{"formula": "Hf1 Mg2 Pd9", "sg": "P4/mmm", "xc": "r2SCAN", "magnitude of the Hf quadrupole coupling constant [MHz]": 133, "highest NQR transition frequency for Hf [MHz]": 28.4}
{"formula": "ordered Hf0.5Zr0.5C", "sg": "R-3m", "xc": "r2SCAN", "magnitude of the Zr quadrupole coupling constant [MHz]": 0.540, "highest NQR transition frequency for Zr [MHz]": 0.162, "electric field gradient Vzz at C [×10²¹ V/m²]": 0.00}